Crystal & Space group & Method & Remark & Result \\
\hline
InPd$_{2}$Zr & Fm$\bar{3}$m & r2SCAN & - & unit-cell volume 286.1 Å³; number of atoms in the cell 16 \\
AuNaTe & P6$_{3}$mc & HSE06 & doubtful & unit-cell volume 161.0 Å³; number of formula units Z 2 \\
Al$_{4}$CuRu & R$\bar{3}$m & PET-OMat-S (machine-learned potential) & - & unit-cell volume (hexagonal axes, Z = 3) 299.1 Å³ \\
Au$_{2}$Si$_{2}$Y & I4/mmm & HSE06 & - & unit-cell volume (Z = 2) 183.1 Å³ \\
BCNa & P6$_{3}$/mmc & r2SCAN & - & unit-cell volume (Z = 2) 56.70 Å³; volume per atom 9.450 Å³ \\
Pt3S2O2 & P4232 & r2SCAN & - & unit-cell volume (Z = 2) 229.5 Å³ \\
Cu$_{5}$O$_{4}$Ru & P2/m & r2SCAN & - & unit-cell volume 116.7 Å³; number of formula units Z 1 \\
PdTi$_{6}$Zn & Pm$\bar{3}$ & r2SCAN+rVV10 & - & unit-cell volume (8 atoms) 127.5 Å³ \\
CuPt$_{6}$Sb & Fm$\bar{3}$m & PBEsol & - & unit-cell volume (32 atoms) 488.1 Å³ \\
tantalum monocarbide & F$\bar{4}$3m & LDA & - & unit-cell volume (8 atoms) 108.7 Å³ \\
MgMoO$_{4}$·H$_{2}$O & P$\bar{1}$ & r2SCAN & - & unit-cell volume (Z = 2) 211.9 Å³; volume per atom 11.77 Å³ \\
Au$_{2}$BaMgZn & F222 & r2SCAN & - & unit-cell volume 477.8 Å³; number of atoms in the cell 20 \\
In$_{2}$Ni & Fddd & r2SCAN & - & unit-cell volume 877.0 Å³; number of atoms in the cell 48 \\
Cs3Cu2Cl3IBr & I-4m2 & HSE06 & - & unit-cell volume (Z = 2) 709.8 Å³ \\
Co$_{3}$Cu$_{3}$NbRu & P$\bar{4}$m2 & PBEsol & - & unit-cell volume 95.76 Å³; number of atoms in the cell 8 \\
N$_{3}$NbTaTi & C2/c & PET-MAD-S 1.6 (machine-learned potential) & - & unit-cell volume (24 atoms) 247.1 Å³ \\
aragonite-type lanthanum borate & - & PBEsol & - & unit-cell volume (20 atoms) 242.3 Å³ \\
SrCu2In4 & Pnma & r2SCAN & - & unit-cell volume 616.6 Å³; number of atoms in the cell 28; volume per atom 22.02 Å³ \\
Al4InP2Sb3 & Imm2 & HSE06 & - & unit-cell volume (20 atoms) 529.2 Å³; volume per atom 26.46 Å³ \\
HgZnSe2 & I-42d & r2SCAN+rVV10 & - & unit-cell volume 406.7 Å³; number of formula units Z 4 \\
BaSn5 & P6/mmm & rVV10 & - & unit-cell volume 188.7 Å³; number of atoms in the cell 6 \\
L12 Ag$_{3}$Mg & - & r2SCAN & - & unit-cell volume (4 atoms) 69.84 Å³ \\
PbSe$_{4}$Ta$_{2}$ & R3m & r2SCAN & - & unit-cell volume (hexagonal axes, 21 atoms) 501.5 Å³ \\
Os$_{3}$RuTi$_{4}$ & R$\bar{3}$m & r2SCAN & - & unit-cell volume (hexagonal axes, Z = 3) 349.9 Å³; volume per atom 14.58 Å³ \\
CaPd2As2 & I4/mmm & PBEsol & - & unit-cell volume 186.3 Å³; number of formula units Z 2 \\
ZrTaVSi6 & P2 & r2SCAN & - & unit-cell volume 130.7 Å³; number of formula units Z 1 \\
Ag$_{2}$ScZn$_{3}$ & P6/mmm & HSEsol & - & unit-cell volume (Z = 1) 100.6 Å³ \\
Ba$_{3}$PtS$_{6}$Zr & Cc & r2SCAN & - & unit-cell volume 1161 Å³; number of atoms in the cell 44 \\
platinum dibismuthide & P$\bar{3}$m1 & PET-MAD-S 1.6 (machine-learned potential) & - & unit-cell volume (Z = 1) 82.27 Å³ \\
BaNi2Ga5 & Immm & PBEsol & - & unit-cell volume 282.6 Å³; number of atoms in the cell 16 \\
CsCl-type RuSc & - & PBE+SOC & - & unit-cell volume (Z = 1) 33.20 Å³ \\
Al$_{3}$RhSn$_{2}$Y$_{3}$ & P$\bar{6}$2m & optB88-vdW & - & unit-cell volume 197.1 Å³; number of formula units Z 1; volume per atom 21.90 Å³ \\